First-principles data

zirconium dialuminide (ZrAl2) (space group Cmmm, no. 65) was studied in r²SCAN, where its volume of the conventional unit cell equals 215.5 Å³, its number of formula units Z equals 4 and its volume per atom equals 17.96 Å³.
Cs4Br3Cl (space group Im-3m, no. 229) was studied in GGA-PBEsol, where its volume of the unit cell (16 atoms) equals 594.0 Å³.
Within r²SCAN, Lu2Pd2Sn (space group P4/mbm) is found to have a volume of the unit cell (10 atoms) of 207.4 Å³ and a volume per atom of 20.74 Å³.
Within r²SCAN+D3(BJ)+SOC, ZnYSn2 (space group I4/mmm) is found to have a unit cell volume of 181.6 Å³ and a number of atoms in the cell of 8.
Al2CuPt (space group Cm, no. 8) was studied in GGA-PBEsol, where its volume of the unit cell (Z = 2) equals 111.0 Å³.
Mg2Cd2S3Se (space group P3m1) was studied in GGA-PBEsol, where its volume of the conventional unit cell equals 195.7 Å³ and its number of atoms in the cell equals 8.
CdSb-type zinc monoantimonide was studied in BLYP, where its unit cell volume (Z = 8) equals 439.7 Å³.
Ag2Rb3I5 (space group Immm, no. 71) was studied in r²SCAN, where its volume of the conventional unit cell (20 atoms) equals 798.4 Å³ and its volume per atom equals 39.92 Å³.
CuGeO2 (space group P4/nmm) was studied in PBEsol+U, where its cell volume V (8 atoms) equals 111.0 Å³ and its volume per atom equals 13.88 Å³.
Pd5MgAs (space group P4/mmm, no. 123) was studied in MACE-MPA-0 (machine-learned potential), where its cell volume V equals 113.0 Å³ and its number of atoms in the cell equals 7.
ZnCuBa2 (space group P63/mmc, no. 194) was studied in vdW-DF-cx, where its conventional cell volume equals 280.9 Å³, its number of atoms in the cell equals 8 and its volume per atom equals 35.11 Å³.
Within HSE, SrBaTe2 (space group R3m, no. 160) is found to have a unit-cell volume (hexagonal axes) of 487.1 Å³, a number of formula units Z of 3 and a volume per atom of 40.59 Å³.
Al2Co3FeTa2 (space group P-4m2, no. 115) was studied in r²SCAN, where its unit-cell volume equals 103.1 Å³, its number of formula units Z equals 1 and its volume per atom equals 12.89 Å³.
LuScSe2 (space group P4/mmm) was studied in r²SCAN, where its volume of the unit cell (4 atoms) equals 85.20 Å³.
Within GGA-PBE, CdZn3O4 (space group Pm-3m, no. 221) is found to have a cell volume of 89.94 Å³ and a number of formula units Z of 1.
PbGeGa2F10 (space group C2, no. 5) was studied in GGA-PBEsol, where its unit cell volume (28 atoms) equals 413.7 Å³ and its volume per atom equals 14.78 Å³.
Ta3Ge (space group P42/n, no. 86) was studied in OFR2, where its cell volume equals 544.0 Å³ and its number of atoms in the cell equals 32.
Within r²SCAN, BeY2B3 (space group Pmm2, no. 25) is found to have a cell volume V of 79.08 Å³ and a number of formula units Z of 1.
Be5Cu5Pt2 (space group P4/nmm, no. 129) was studied in r²SCAN, where its unit cell volume (Z = 2) equals 253.0 Å³.
alpha-quartz-type gallium arsenate (space group P3121, no. 152) was studied in SCAN, where its unit cell volume (18 atoms) equals 245.0 Å³ and its volume per atom equals 13.61 Å³.
Within r²SCAN, MoVTi2N2 (space group Imm2, no. 44) is found to have a unit cell volume of 142.6 Å³ and a number of atoms in the cell of 12.
Sn3CoMn2 (space group Cmmm, no. 65) was studied in GGA-PBEsol, where its unit-cell volume equals 209.7 Å³ and its number of atoms in the cell equals 12.
Ga2InP3 (space group P63mc, no. 186) was studied in DFT-LDA, where its cell volume equals 256.6 Å³ and its number of formula units Z equals 2.
IrZrLiSi (space group F-43m, no. 216) was studied in DFT-LDA, where its unit cell volume equals 229.2 Å³, its number of atoms in the cell equals 16 and its volume per atom equals 14.33 Å³.
Within GGA-PBE, AgNaLi2S2 (space group P-4m2, no. 115) is found to have a cell volume of 113.3 Å³ and a number of atoms in the cell of 6.
Within SevenNet-0 (machine-learned potential), AcCuF6 (space group R-3m) is found to have a cell volume V (hexagonal axes, Z = 3) of 310.2 Å³.
Within r²SCAN, Ir2Mo (space group Cmcm, no. 63) is found to have a volume of the unit cell of 174.1 Å³ and a number of atoms in the cell of 12.
WN (space group P63/mmc) was studied in GGA-PBEsol, where its unit cell volume (4 atoms) equals 40.16 Å³.
Pb2CaSe3 (space group I4/mmm, no. 139) was studied in DFT-LDA, where its unit-cell volume (Z = 2) equals 325.6 Å³ and its volume per atom equals 27.13 Å³.
TiTaNb2W4 (space group C2/m) was studied in r²SCAN+SOC, where its conventional cell volume (16 atoms) equals 265.5 Å³.
MoLiSe2 (space group P-1, no. 2) was studied in r²SCAN, where its cell volume equals 283.7 Å³ and its number of atoms in the cell equals 16.
V2ZrO6F2 (space group C2/m, no. 12) was studied in r²SCAN+rVV10, where its unit cell volume (22 atoms) equals 312.4 Å³ and its volume per atom equals 14.20 Å³.